Simulation summary

Calculations on a TiO₂(112) [I4₁/amd]/tetragonal AgTcO₄(001) stack with r²SCAN+rVV10 with HSE06 band edges yield a valence band offset E_v(TiO₂) − E_v(AgTcO₄) of 0.180 eV and a conduction band offset E_c(TiO₂) − E_c(AgTcO₄) of 1.26 eV.
Calculations on Fm-3m BaF2(110) on I-42d CuAlTe2(110) with r²SCAN+rVV10 with HSE06 band edges yield a valence band offset E_v(BaF₂) − E_v(CuAlTe₂) of -5.17 eV and a conduction band offset E_c(BaF₂) − E_c(CuAlTe₂) of 1.56 eV.
Calculations on I41/amd ThSiO4(100) on I-42d CuGaS2(101) with r²SCAN+rVV10 with HSE06 band edges yield a valence band offset E_v(ThSiO₄) − E_v(CuGaS₂) of -3.05 eV and a conduction band offset E_c(ThSiO₄) − E_c(CuGaS₂) of 1.57 eV.
With r²SCAN+rVV10 with HSE06 band edges, we obtain for I4/m Ba2CaWO6(110) on Fm-3m BaO(100) a valence band offset E_v(Ba₂CaWO₆) − E_v(BaO) of -0.279 eV and a conduction band offset E_c(Ba₂CaWO₆) − E_c(BaO) of 0.740 eV.
With HSE, we obtain for I-42d MgGeP2(100) on P-4m2 Si3Ge(110) [diamond structure (100)], fit 3 (remark: not checked against measurements) a valence band offset E_v(MgGeP₂) − E_v(Si₃Ge) of -0.57 eV and a conduction band offset E_c(MgGeP₂) − E_c(Si₃Ge) of 0.67 eV.
Calculations on F-43m ZnTe(110) on P63/m Ba4Ta2O9(10-10) with r²SCAN+rVV10 with HSE06 band edges yield a valence band offset E_v(ZnTe) − E_v(Ba₄Ta₂O₉) of 1.54 eV and a conduction band offset E_c(ZnTe) − E_c(Ba₄Ta₂O₉) of -2.02 eV.
With r²SCAN+rVV10 with HSE06 band edges, we obtain for a tetragonal AlGaAs₂(112) [zincblende (110)]/tetragonal ZnSiAs₂(110) stack, lattice match 3 (remark: not checked against measurements) a valence band offset E_v(AlGaAs₂) − E_v(ZnSiAs₂) of -0.11 eV and a conduction band offset E_c(AlGaAs₂) − E_c(ZnSiAs₂) of -0.05 eV.
Calculations on 4H SiC(10-10) on Fmmm Cs2P3(001) with r²SCAN+rVV10 with HSE06 band edges yield a valence band offset E_v(SiC) − E_v(Cs₂P₃) of -1.74 eV and a conduction band offset E_c(SiC) − E_c(Cs₂P₃) of 0.01 eV.
Calculations on Fd-3m Si(110) on F-43m YNiBi(110) with r²SCAN+rVV10 with HSE06 band edges yield a valence band offset E_v(Si) − E_v(YNiBi) of -0.17 eV and a conduction band offset E_c(Si) − E_c(YNiBi) of 0.73 eV.
With r²SCAN+rVV10 with HSE06 band edges, we obtain for a perovskite LaLuO₃(100)/cubic antiperovskite Ca₃PN(110) stack a valence band offset E_v(LaLuO₃) − E_v(Ca₃PN) of -3.61 eV and a conduction band offset E_c(LaLuO₃) − E_c(Ca₃PN) of 1.33 eV.
With r²SCAN+rVV10, we obtain for a tetragonal AlGaAs₂(100) [zincblende (110)]/tetragonal AlInAs₂(112) [zincblende (110)] stack, lattice match 3 (remark: not checked against measurements) a valence band offset E_v(AlGaAs₂) − E_v(AlInAs₂) of -0.14 eV and a conduction band offset E_c(AlGaAs₂) − E_c(AlInAs₂) of 0.10 eV.
Calculations on Pm-3m KHgF3(110) on Fddd Ag2SO4(011) with r²SCAN+rVV10 with HSE06 band edges yield a valence band offset E_v(KHgF₃) − E_v(Ag₂SO₄) of 0.32 eV and a conduction band offset E_c(KHgF₃) − E_c(Ag₂SO₄) of -0.68 eV.
With r²SCAN+rVV10 with HSE06 band edges, we obtain for a cubic Ca₃BiN(110)/hexagonal CdS(112̄0) stack a valence band offset E_v(Ca₃BiN) − E_v(CdS) of 2.66 eV and a conduction band offset E_c(Ca₃BiN) − E_c(CdS) of 1.17 eV.
With r²SCAN+rVV10 with HSE06 band edges, we obtain for a TiO₂(101) [I4₁/amd]/orthorhombic V₂MoO₈(010) stack, lattice match 2 a valence band offset E_v(TiO₂) − E_v(V₂MoO₈) of -0.532 eV and a conduction band offset E_c(TiO₂) − E_c(V₂MoO₈) of 1.11 eV.
Calculations on a tetragonal FeF₂(001)/tetragonal InGaSb₂(001) [zincblende (100)] stack with r²SCAN+rVV10 with HSE06 band edges yield a valence band offset E_v(FeF₂) − E_v(InGaSb₂) of -1.56 eV and a conduction band offset E_c(FeF₂) − E_c(InGaSb₂) of 2.04 eV.
Calculations on a monoclinic Gd₃BiO₃(001)/SiO₂(110) [I4̄2d] stack with r²SCAN+rVV10 with HSE06 band edges (remark: 4f levels left out) yield a valence band offset E_v(Gd₃BiO₃) − E_v(SiO₂) of 6.39 eV and a conduction band offset E_c(Gd₃BiO₃) − E_c(SiO₂) of -0.82 eV.
With r²SCAN+rVV10 with HSE06 band edges, we obtain for a tetragonal Rb₂HgO₂(001)/cubic Ag₃PO₄(100) stack a valence band offset E_v(Rb₂HgO₂) − E_v(Ag₃PO₄) of 0.463 eV and a conduction band offset E_c(Rb₂HgO₂) − E_c(Ag₃PO₄) of 2.09 eV.
With r²SCAN+rVV10 with HSE06 band edges, we obtain for a cubic SiGe(110)/pyroxene-type BiGaO₃(001) stack a valence band offset E_v(SiGe) − E_v(BiGaO₃) of 2.08 eV.
With r²SCAN+rVV10, we obtain for a tetragonal AgGaS₂(101)/tetragonal MgSiAs₂(101) stack, lattice match 2 (remark: this method missed its lab check) a valence band offset E_v(AgGaS₂) − E_v(MgSiAs₂) of -0.10 eV and a conduction band offset E_c(AgGaS₂) − E_c(MgSiAs₂) of 0.04 eV.
Calculations on a tetragonal CdSnP₂(101)/tetragonal AgInS₂(101) stack, lattice match 2 with r²SCAN+rVV10 with HSE06 band edges (remark: this method missed its lab check) yield a valence band offset E_v(CdSnP₂) − E_v(AgInS₂) of 0.49 eV and a conduction band offset E_c(CdSnP₂) − E_c(AgInS₂) of 0.24 eV.
With r²SCAN+rVV10 with HSE06 band edges, we obtain for a cubic CaO(100)/cubic antiperovskite Ca₃PN(100) stack a valence band offset E_v(CaO) − E_v(Ca₃PN) of -2.86 eV and a conduction band offset E_c(CaO) − E_c(Ca₃PN) of 0.835 eV.
Calculations on a tetragonal GeO₂(110)/cubic GaSb(110) stack with r²SCAN+rVV10 with HSE06 band edges yield a valence band offset E_v(GeO₂) − E_v(GaSb) of -3.67 eV and a conduction band offset E_c(GeO₂) − E_c(GaSb) of -0.537 eV.
Calculations on a tetragonal Si₃Ge(112) [diamond structure (110)]/cubic SnTe(110) stack with r²SCAN+rVV10 with HSE06 band edges yield a valence band offset E_v(Si₃Ge) − E_v(SnTe) of -0.440 eV and a conduction band offset E_c(Si₃Ge) − E_c(SnTe) of 0.130 eV.
Calculations on a monoclinic HfS₃(001)/chalcopyrite CuBS₂(101) stack with r²SCAN+rVV10 with HSE06 band edges yield a valence band offset E_v(HfS₃) − E_v(CuBS₂) of -1.02 eV and a conduction band offset E_c(HfS₃) − E_c(CuBS₂) of -1.82 eV.
Calculations on a tetragonal CaO₂(001)/monoclinic LuTaO₄(111̄) stack with r²SCAN+rVV10 with HSE06 band edges yield a valence band offset E_v(CaO₂) − E_v(LuTaO₄) of 0.34 eV.
Calculations on a cubic GaAs(110)/cubic InP(110) stack with HSE yield a valence band offset E_v(GaAs) − E_v(InP) of 0.34 eV.
Calculations on a tetragonal Ga₂AsP(100) [zincblende (110)]/cubic Si(100) stack, lattice match 3 with r²SCAN+rVV10 with HSE06 band edges yield a valence band offset E_v(Ga₂AsP) − E_v(Si) of -0.294 eV and a conduction band offset E_c(Ga₂AsP) − E_c(Si) of 0.350 eV.
Calculations on I-42m Zr3GeO8(001) on P-3m1 CaZn2As2(0001) with r²SCAN+rVV10 with HSE06 band edges yield a valence band offset E_v(Zr₃GeO₈) − E_v(CaZn₂As₂) of -4.95 eV and a conduction band offset E_c(Zr₃GeO₈) − E_c(CaZn₂As₂) of -0.45 eV.
Calculations on a zircon-type HfSiO₄(100)/CaFe2O4-type SrIn₂O₄(100) stack with r²SCAN+rVV10 with HSE06 band edges yield a valence band offset E_v(HfSiO₄) − E_v(SrIn₂O₄) of -0.51 eV and a conduction band offset E_c(HfSiO₄) − E_c(SrIn₂O₄) of 3.29 eV.
With r²SCAN+rVV10 with HSE06 band edges, we obtain for a monoclinic As₂Se₃(010)/orthorhombic Ba₃P₄(110) stack a valence band offset E_v(As₂Se₃) − E_v(Ba₃P₄) of -0.387 eV and a conduction band offset E_c(As₂Se₃) − E_c(Ba₃P₄) of 0.507 eV.
With r²SCAN+rVV10 with HSE06 band edges, we obtain for a cubic GeTe(100)/cubic ZrO₂(111) stack a valence band offset E_v(GeTe) − E_v(ZrO₂) of 4.24 eV and a conduction band offset E_c(GeTe) − E_c(ZrO₂) of -0.48 eV.
Calculations on a SiO₂(101) [I4̄2d]/cubic C(111) stack with r²SCAN+rVV10 with HSE06 band edges yield a valence band offset E_v(SiO₂) − E_v(C) of -3.18 eV and a conduction band offset E_c(SiO₂) − E_c(C) of -0.653 eV.